Simulation summary

crystal	symmetry	functional	remark	net magnetic moment per formula unit [μB]
Be3MgPo2Te2	Pmm2, no. 25	r2SCAN+rVV10	-	0.00
TiSe2	P-6m2	r2SCAN+rVV10	-	0.00
Li4NaSb4	Immm, no. 71	r2SCAN+rVV10	-	0.00
natisite-type lithium titanium silicate	-	r²SCAN	-	0.00
LaMgIr2Si	P4/nmm	GGA-PBE	-	0.00
La2Hf2Ta2N5	R-3m	r²SCAN	-	0.00
titanium oxybromide	Pmmn, no. 59	r2SCAN+U+rVV10	-	0.00
La3CBi	Cmmm, no. 65	r²SCAN	the magnetic order is undecided	0.44
Fe7ScZr	Cm, no. 8	r²SCAN	another spin order may be lower	14.86
NpLi3S4	C2/c, no. 15	PBEsol+SOC	another spin order may be lower	1.68
Al2BeThYSi3	P63mc, no. 186	r²SCAN	-	0.00
B2 ruthenium aluminide	-	r²SCAN	-	0.00
InScS3	C2/m, no. 12	r²SCAN	-	0.00
VInRb2F6	P-1, no. 2	PBE+U	another spin order may be lower	2.0
Ga2Ni21B6	Fm-3m, no. 225	r²SCAN	-	1.95
NiSr3N2O	P4/mmm, no. 123	GGA-PBEsol	-	0.00
β-CrPO4	Cmcm	r²SCAN	-	0.00
Li2MgI4	I-42m	r2SCAN+rVV10	-	0.00
AlCu5Co	I4mm, no. 107	r²SCAN	another spin order may be lower	1.84
Fe3Se	Cmcm, no. 63	GGA-PBEsol	another spin order may be lower	5.82
Ba3InTa4O12	Im-3m	r²SCAN	-	0.00
aluminum phosphate	I4/m, no. 87	r2SCAN+rVV10	-	0.00
ZnCuRhLa	P2/m, no. 10	r2SCAN+rVV10	-	0.00
Ta2FeMnO8	Cm, no. 8	GGA-PBEsol	another spin order may be lower	8.11
HfTa2VO8	C222	r²SCAN	another spin order may be lower	2.77
TiBeN2	P-3m1, no. 164	r2SCAN+rVV10	-	0.00
Zr5CuSb3	P63/mcm	r2SCAN+rVV10	-	0.00
TcThGe2	Pnma, no. 62	r2SCAN+rVV10	-	0.00
ScIrO4	P21/c	r²SCAN	-	0.00
potassium hexafluorohafnate	C2/c, no. 15	r2SCAN0	-	0.00
CuNi5Co2	Immm, no. 71	r²SCAN	-	7.13
Fe3PbSb2	P-6m2	LDA	another spin order may be lower	7.38